DFT results

1. Mg4Ni5Sn6 (space group R3m): DFT (r2SCAN) CIE 1976 lightness 77, redness (a*) -1, b* 4, C* 4
2. Cu3Ni2Al (space group P6/mmm): hybrid DFT (HSE06) lowest ω_opt(Γ) (< 0 if imaginary) -107.9 cm-1
3. InLaCa (space group P3m1): DFT (r2SCAN) negative of the ratio of the real to the imaginary part of the permittivity at 633 nm 0.20, α_s (opaque sample) 44 %, light transmittance τ_v of a 10 nm layer 30 %, width of the energy range where the principal components of Re ε differ in sign 0.00 eV, avg. Im ε_inter for λ from 800 to 2500 nm 39
4. amorphous Si89Al11 oxynitride with 35% N: r2SCAN+rVV10 (remark: a learned potential made the glass) isochoric specific heat capacity from harmonic phonons at 100 K 0.213 kJ/(kg K), isochoric specific heat capacity from harmonic phonons at 150 K 0.367 kJ/(kg K), isochoric specific heat capacity from harmonic phonons at 200 K 0.502 kJ/(kg K), isochoric specific heat capacity from harmonic phonons at 250 K 0.619 kJ/(kg K), isochoric specific heat capacity from harmonic phonons at 300 K 0.718 kJ/(kg K), isochoric specific heat capacity from harmonic phonons at 400 K 0.868 kJ/(kg K)
5. (100)-oriented AlF3 surface (space group Pm-3m): r2SCAN+rVV10 γ_surf 1.10 J m⁻²
6. Nb2MgO6 (space group Pbcn), H interstitial (H_i): hybrid DFT (HSE06) transition level ε(+/0) measured from the VBM 4.11 eV, donor ionization energy (+/0) 1.20 eV
7. IrAuS2 (space group R-3m), temp. 300 K: DFT (r2SCAN) median free path ℓ of the phonons that carry heat 140 nm, median v_g of heat-carrying phonons 2.5 km/s, median τ_ph (heat carriers) 54 ps
8. InLuKCsCl6 (space group R3): TASK (remark: doubtful) hole effective mass m_h* harmonically averaged over directions 1.190 m₀
9. LiHfIrSi (space group F-43m): hybrid DFT (HSE06) calculated minimum direct energy gap 3.04 eV, calculated E_g^SOC 2.43 eV, calculated smallest direct gap including spin–orbit coupling (SOC) 2.84 eV
10. Ti3Te (space group P21/m): DFT (r2SCAN) ρ × λ (worst axis) 44.8 ×10⁻¹⁶ Ω m²
11. CaEu(OH)2Br2 (space group P3m1): r2SCAN + SOC total spin magnetisation (μ₀M_spin) 0.55 T
12. (0001)-oriented beta-Zr2N2S surface: DFT (r2SCAN) E_vac − E_VBM 6.75 eV